Computed values

| Formula | Space group | System | Functional | Remark | Result |
|---|---|---|---|---|---|
| CaMn3O(PO4)3 | P21/m | T/K = 300 | r2SCAN+U | - | 50% thermal conductivity accumulation frequency at 100 nm grain size 103 cm⁻¹; 90% thermal conductivity accumulation frequency at 100 nm grain size 388 cm⁻¹ |
| Li4PtGeO6 | C2 | - | r2SCAN+SOC | - | spin-splitting energy ΔE (VB) 26 meV; valence-band spin-splitting strength αv 0.19 eV Å; magnitude of the conduction-band spin splitting 28 meV; CB spin-splitting coefficient α 0.13 eV Å |
| Sc2SnO | Pnma | - | r2SCAN | - | total spin moment (SOC included) 0.47 μB per formula unit |
| Pd6Au5Ga | Immm | - | r2SCAN | - | optical reflectivity R at 450 nm 54 %; optical reflectivity R at 550 nm 60 %; optical reflectivity R at 633 nm 63 %; optical reflectivity R at 650 nm 64 % |
| Sc4RuIr3 | I4/mmm | - | r2SCAN | - | Sc 3d PDOS at EF (states/eV/Sc atom) 0.22; Ru 4d PDOS at EF (states/eV/Ru atom) 0.21; Ir 5d PDOS at EF (states/eV/Ir atom) 0.15 |
| NpCmPo6 | Amm2 | - | r2SCAN+rVV10 | - | Np-projected spin moment magnitude from a calculation with spin-orbit coupling 3.76 Bohr magnetons; Cm spin moment magnitude (with SOC) 6.78 Bohr magnetons; total spin moment (SOC included) 3.78 μB per formula unit |
| BaSi4O9 | P321 | K on Ba's site, in the growth that favours it most | r2SCAN with HSE06 band edges | further charges may be stable | formation energy with the Fermi level at midgap -0.30 eV |
| BaNiO2 | Cmcm | nickel self-interstitial | r2SCAN with HSE06 band edges | - | (0/+1) CTL above the VBM 1.51 eV; donor ionization energy (0/+1) 1.17 eV; (−3/0) CTL above the VBM 1.74 eV; (−3/0) CTL below the CBM 0.95 eV |
| Mg2PtGaO6 | R3 | - | HSE06 | - | calculated Eg^dir 0.59 eV |
| Pd5SnGe | P4/mmm | - | PBEsol+DMFT | - | highest long-lived on-site d-electron moment in the paramagnetic (PM) phase 0.000 Bohr magnetons; max. instantaneous d moment 0.710 Bohr magnetons; ratio of the quasiparticle effective mass to the band mass 1.023 |
| GaAl3P2As2 | Pmm2 | - | r2SCAN | - | volume per atom 21.6 Å3/atom |
| WFeRh2 | I4/mmm | - | r2SCAN | - | Drude plasma frequency 5.82 eV; rms Fermi velocity ⟨v_F²⟩^(1/2) 5.55 ×10⁵ m/s; bulk resistivity × electron mean free path 8.75 ×10⁻¹⁶ Ω m²; minimum plasma energy ħω_p 5.76 eV; plasma frequency along the direction where it is highest 5.94 eV; product of resistivity and electron mean free path along the most favourable axis 8.66 ×10⁻¹⁶ Ω m² |
| Pr2Ti2O5S2 | I4/mmm | - | HSE06 | 4f levels left out | calculated Eg^dir 2.05 eV |
| Fm-3m SnF3(100) on F-43m YNiBi(100) | - | - | r2SCAN+rVV10 | - | interfacial work of separation 1.01 J/m^2; minimum interfacial distance 2.26 Å; interface dipole Δ 1.04 eV |
| amorphous Si79Mg21 oxynitride with 16% N | - | - | r2SCAN+rVV10 | a learned potential made the glass; this method failed its lab check; its conductivities tend to be low | thermal conductivity at 300 K from Allen-Feldman theory 0.993 W m-1 K-1; thermal diffusivity at 300 K 0.512 mm²/s |
| HfSn4Se10 | C2/m | antimony substitutional on selenium (site 4 of 5), on 1 of 20 sublattice sites | rVV10 | doubtful: it relaxed to a cell whose proportions differ from the given one's by over 8% | energy of substitution 0.94 eV |
| K3PaV2Se6 | C2/m | - | r2SCAN+rVV10 | - | E_form -1.43 eV per atom |
| CsLaP4O12 | P21 | - | r2SCAN+D4 | - | E_form -2.69 eV per atom |
| C10H20CuN2O4 | P1 | - | r2SCAN+rVV10 | - | mean atoms-in-molecules (AIM) basin volume for N 11.7 Å³; mean atoms-in-molecules (AIM) basin volume for H 5.8 Å³; mean atoms-in-molecules (AIM) basin volume for Cu 10.4 Å³; mean atoms-in-molecules (AIM) basin volume for C 7.5 Å³; mean atoms-in-molecules (AIM) basin volume for O 14.7 Å³ |
| MnFe7 | I4/mmm | - | r2SCAN | - | reflectance dip wavelength 460 nm; reflectivity at the bottom of the spectral dip 46 % |
| TaWS4 | Pm | - | r2SCAN+rVV10 | - | energy barrier for interlayer sliding 1.88 meV/Å^2; interlayer slip barrier (harder-to-shear interface if there are two) 1.88 meV/Å^2 |
| huntite-type TbAl3(BO3)4 | - | T/K = 300 | r2SCAN | - | phononic part of the thermal conductivity for heat flow along the crystallographic a axis 10 W m-1 K-1; phonon thermal conductivity along b 10 W m-1 K-1; κL along c 10 W m-1 K-1 |
| Mg3ZnO4 | Pm-3m | O vacancy, site 3d at 0.5 0 0 | r2SCAN with HSE06 band edges | further charges may be stable | emission FWHM at 300 K for electron capture in charge state +2 0.66 eV |
| Ru | P63/mmc | migration of the hydrogen interstitial, hcp | r2SCAN | - | barrier to migration in the [0 0 1] direction 0.51 eV; three-dimensional diffusion barrier (upper limit) 0.67 eV |
| Ga2VBr2Cl6 | P-3 | - | r2SCAN+U+rVV10 shifted to the HSE06 gap | - | RI at 589 nm (polarization ⊥ c) 1.71; refractive index n in the crystallographic c direction at λ = 589 nm 1.76 |
| Pt8Sn | I4/mmm | - | r2SCAN | - | average imaginary part of the interband relative permittivity (800–2500 nm) 48 |
| Sn5GeSi3C | Cm | under 1.5 GPa pressure | LDA | - | electronic density of states near the Fermi level (within about 0.2 eV) 0.064 states/eV per atom |
| La2MgTiO6 | P21/c | niobium substitutional on titanium | HSE06 | further charges may be stable | (0/+1) CTL above the VBM 4.09 eV; donor ionization energy (0/+1) 0.85 eV |
| Ti4Mn3Fe | Im-3m | (211) surface | r2SCAN | - | work function Φ 3.33 eV |
| Mo2BC2 | Imm2 | - | optPBE-vdW | - | E_form 0.22 eV per atom |
| Ni3B | Pnma | (110) surface, no spin | r2SCAN+rVV10 | - | work function Φ 5.28 eV |
| PbTi(PO4)2 | C2/c | - | r2SCAN | - | bandgap pressure coefficient αP -12.7 meV/GPa; calculated hydrostatic deformation potential of the gap (dE_g/dlnV) 0.72 eV; calculated derivative of the smallest direct gap with respect to ln V 0.50 eV; bulk modulus B 57.1 GPa |